## Sb in place of Ge or Si at the interface of Ge on Si(111), 1.95×10¹⁴ per cm²
r²SCAN results
energy of the substitutional solute deep inside the Si region, relative to the primary interface site: -0.03 eV
energy for Si-site substitution in the sixth atomic plane of Si with respect to the main interfacial site: -0.02 eV
E(Si site, 3rd atomic layer of Si) − E(main interface site): 0.00 eV
energy for Si-site substitution in the second atomic layer of Si with respect to the main interfacial site: 0.05 eV
energy on the substitutional site in the first atomic layer of Si relative to the main interface site: 0.03 eV
energy for Ge-site substitution in the second atomic layer of Ge with respect to the main interfacial site: 0.14 eV

## (010)-oriented NiSi contact on (001)-oriented silicon, with bismuth substituted for silicon at the interface, 1.69×10¹⁴ per cm²
HSE06 results
remark: an idealized interface; the same calculation in r2SCAN failed its lab check
energy of the substitutional solute deep inside the Si region, relative to the primary interface site: 0.94 eV
E(Si site, 3rd atomic layer of Si) − E(main interface site): 0.36 eV
energy on the substitutional site in the first atomic layer of Si relative to the main interface site: 0.00 eV
energy at the Si site in bulk NiSi relative to the main interface site: 1.59 eV

## Al(001)/Si(001) interface with Ga on the Si site, 1.69×10¹⁴ per cm²
r²SCAN results
remark: another sort of site lies lower; the contact is strongly strained; an idealized interface; this method failed its lab check
energy of the substitutional solute deep inside the Si region, relative to the primary interface site: 0.64 eV
energy for Si-site substitution in the sixth atomic plane of Si with respect to the main interfacial site: 0.61 eV
E(Si site, 3rd atomic layer of Si) − E(main interface site): 0.39 eV
energy for Si-site substitution in the second atomic layer of Si with respect to the main interfacial site: 0.36 eV
energy on the substitutional site in the first atomic layer of Si relative to the main interface site: 0.00 eV
energy on the substitutional site in the first atomic layer of Al relative to the main interface site: -0.33 eV

## Si0.5Ge0.5 on (111) Si with Sn substitution for either Ge or Si at the interface, 1.95×10¹⁴ per cm²
r²SCAN results
remark: the alloy is an ordered stand-in
energy of the substitutional solute deep inside the Si region, relative to the primary interface site: 0.04 eV
energy for Si-site substitution in the sixth atomic plane of Si with respect to the main interfacial site: 0.04 eV
E(Si site, 3rd atomic layer of Si) − E(main interface site): 0.03 eV
energy for Si-site substitution in the second atomic layer of Si with respect to the main interfacial site: 0.03 eV
energy on the substitutional site in the first atomic layer of Si relative to the main interface site: 0.00 eV
energy at the Si site in bulk Si0.5Ge0.5 relative to the main interface site: 0.06 eV

## substitutional Ga on Ge or Si sites at the Ge/Si(111) interface, 1.95×10¹⁴ per cm²
r²SCAN results
energy of the substitutional solute deep inside the Si region, relative to the primary interface site: 0.49 eV
energy for Si-site substitution in the sixth atomic plane of Si with respect to the main interfacial site: 0.47 eV
E(Si site, 3rd atomic layer of Si) − E(main interface site): 0.41 eV
energy for Si-site substitution in the second atomic layer of Si with respect to the main interfacial site: 0.32 eV
energy on the substitutional site in the first atomic layer of Si relative to the main interface site: 0.22 eV
energy on the substitutional site in the first atomic layer of Ge relative to the main interface site: 0.06 eV

## P in place of Si at the interface of PdSi(001) on Si(111), 1.3×10¹⁴ per cm²
r²SCAN results
remark: a nearly equal site gives another shift; an idealized interface; this method failed its lab check
energy at the Si site in bulk PdSi relative to the main interface site: 0.97 eV

## (010)-oriented ZrSi2 contact on (001)-oriented silicon, with germanium substituted for silicon at the interface, 1.69×10¹⁴ per cm²
r²SCAN results
remark: the contact is strongly strained; an idealized interface; this method failed its lab check
energy to move the dopant from the main interface site to the Si site in the third atomic layer of ZrSi2: 0.06 eV
energy at the Si site in bulk ZrSi2 relative to the main interface site: -0.05 eV

## Br_i at the Ge/Si(110) heterointerface, 1.59×10¹⁴ per cm²
r²SCAN results
remark: another sort of site lies lower
energy change on moving from the main interface site to an interstitial site in the bulk of silicon: 0.25 eV
energy of the substitutional solute deep inside the Si region, relative to the primary interface site: 0.20 eV
energy on the substitutional site in the first atomic layer of Ge relative to the main interface site: -0.27 eV
energy for Ge-site substitution in the second atomic layer of Ge with respect to the main interfacial site: -0.36 eV
energy change on moving from the main interface site to an interstitial site in the interface: 0.00 eV
energy of the substitutional solute deep inside the Ge region, relative to the primary interface site: -0.46 eV